r2SCAN+U run on LaUTiO6 in P-31c finished: magnetization M = 0.11 μ_B/atom
DFT (r2SCAN) run on ScMg3 in P4/mmm finished: magnetization M = 0.16 μ_B/atom
DFT (r2SCAN) run on Ta6PtSb in Pm-3 finished: magnetization M = 0.14 μ_B/atom
DFT (r2SCAN) run on PbGe3O8 in Cmmm finished: magnetization M = 0.00 μ_B/atom
DFT (r2SCAN) run on KMnVS3 in Cmcm finished: magnetization M = 0.00 μ_B/atom
optB86b-vdW run on Fe2Co in Fd-3m, on the lattice of Fe2Pd finished: magnetization M = 1.98 μ_B/atom
r2SCAN+rVV10 run on Cu2SiSe3 in Imm2 finished: magnetization M = 0.00 μ_B/atom
r2SCAN+rVV10 run on K2Pa2S5 in Cmce finished: magnetization M = 0.22 μ_B/atom
hybrid DFT (HSE06) run on Cr2MnZnF8 in C2/m, (100) surface plane, 6.8 Å film (remark: not the ground state) finished: magnetization M = 1.08 μ_B/atom
DFT (r2SCAN) run on FePd12Cu3 in P4/mmm finished: magnetization M = 0.35 μ_B/atom
DFT (r2SCAN) run on BaScThZrN4 in P2/m finished: magnetization M = 0.00 μ_B/atom
HSE06+D3 run on In2GeTe in I-42d finished: magnetization M = 0.00 μ_B/atom